DFT results

formula, symmetry, system, functional, remark, result
Cu₃V₄O₁₂, "Im3̄, no. 204", -, r2SCAN meta-GGA, -, magnon bandwidth W 463 meV
Sr2InNbO6, P21/c, Ti on Nb's site, r2SCAN with HSE06 band edges, further charges may be stable, "zero-phonon line energy E_ZPL for capture of an electron by the defect with charge 0 4.11 eV; lattice relaxation energy for electron capture by the 0 charge state 1.08 eV; ⟨ħω⟩ (e⁻ capture, initial q = 0) 54 meV; lower-bound Huang-Rhys factor for capture of an electron by the defect with charge 0 19.9; classical ΔEb for nonradiative electron capture at charge 0 2.13 eV; peak photon energy emitted if electron capture by the 0 charge state is radiative 3.03 eV"
Rb₂MnU₂S₆, "C2/m, no. 12", -, r2SCAN+rVV10, -, "ħω_p 0.65 eV; vF,rms 1.55 ×10⁵ m/s; product of electrical resistivity ρ and carrier mean free path λ 187 ×10⁻¹⁶ Ω m²; minimum plasma frequency 0.06 eV; largest intraband plasma frequency 1.09 eV; resistivity–mean free path product along the best axis 68.7 ×10⁻¹⁶ Ω m²"
CeAl₄C₄, "I4/m, no. 87", -, r2SCAN meta-GGA, -, energy spacing of the two uppermost valence bands 0.00 eV
Ru2CrSi, Fm-3m, -, r2SCAN meta-GGA, -, nearest-neighbour Ru–Cr distance 2.55 Å; nearest-neighbour Ru–Si distance 2.55 Å
"crystalline PdTc/a-HfO₂, interfacial oxygen 4.5 nm⁻²", -, -, r2SCAN meta-GGA, a learned potential made the glass, work function Φ of the detached electrode 5.828 eV; unrelaxed work of separation 2.290 J m-2
La₃CoInS₇, "P6₃, no. 173", -, r2SCAN meta-GGA, -, Co quadrupolar coupling constant CQ (absolute value) 105 MHz; highest Co NQR frequency 22.5 MHz; electric field gradient Vzz at In -2.46 ×10²¹ V/m²; EFG asymmetry (In) 0.00; In quadrupolar coupling constant CQ (absolute value) 45.9 MHz; highest In NQR frequency 7.65 MHz
Mg₃Ag₃Ga₈, "Immm, no. 71", -, r2SCAN meta-GGA, -, ε2^inter(0.5 eV) 57; ε2^inter(0.75 eV) 52; ε2^inter(1 eV) 53; ε2^inter(1.25 eV) 48; ε2^inter(1.5 eV) 49; ε2^inter(2 eV) 42
Sn₅Ge₃O₁₂, "R3̄, no. 148", -, HSE06 hybrid DFT, -, calculated direct gap Eg^dir 3.82 eV; calculated band gap with SOC 3.36 eV
Sc₂MnCo₃, "P6₃/mmc, no. 194", -, r2SCAN meta-GGA, -, real part of the dielectric constant at a wavelength of 633 nm -2.6; imaginary permittivity ε″ at 633 nm 22
chalcopyrite CuInSe2, I-42d, holes, r2SCAN + SOC, "The undoped crystal's own electrons and holes change the coefficient by 10 μV/K or more up to 10¹⁹ per cm³ at 300 K, up to 10²⁰ at 600 K and up to 10²⁰ at 900 K, and the second set's often at heavier doping and lower temperature too. Those values, of which some even have their sign reversed, hang on the gap, and on giving electrons and holes the same relaxation time. r2SCAN can close a real gap", (S²σ/τ)_max at T = 300 K 14 ×10¹⁰ W/(m K² s); (S²σ/τ)_max at T = 600 K 41 ×10¹⁰ W/(m K² s); (S²σ/τ)_max at T = 900 K 64 ×10¹⁰ W/(m K² s)
Zr₂SSeTe₂, "P3m1, no. 156", "+1% strain along the [112̄0] axis, no transverse cell relaxation", rVV10, without LO-TO splitting, top zone-centre optical mode 271 cm^-1
LaSeF, P63/mmc, Se on F's site, r2SCAN with HSE06 band edges, -, (+3/+2) charge transition level above the VBM 0.50 eV; (+3/+2) charge transition level below the CBM 2.12 eV; (+2/+1) charge transition level above the VBM 0.60 eV; (+2/+1) charge transition level below the CBM 2.02 eV; (+1/-1) charge transition level above the VBM 1.47 eV; (+1/-1) charge transition level below the CBM 1.15 eV
Bi₂Pt₂O₇ pyrochlore, -, Mn_{Pt}, r2SCAN with HSE06 band edges, further charges may be stable, "E_ZPL (hole capture, initial charge -1) 1.19 eV"
Ca₃AgGa₃Si₂, "P6̄2m, no. 189", -, r2SCAN meta-GGA, -, electric field gradient Vzz at Ca -0.82 ×10²¹ V/m²; EFG asymmetry (Ca) 0.93; Ca quadrupolar coupling constant CQ (absolute value) 0.813 MHz; highest Ca NQR frequency 0.158 MHz; electric field gradient Vzz at Ag -1.98 ×10²¹ V/m²; EFG asymmetry (Ag) 0.00
monoclinic AlNbO4, C2/m, self-trapped hole, r2SCAN meta-GGA, -, polaron stabilization energy 0.95 eV; level position above the VBM 2.08 eV; lattice distortion energy 1.13 eV; hopping barrier 0.35 eV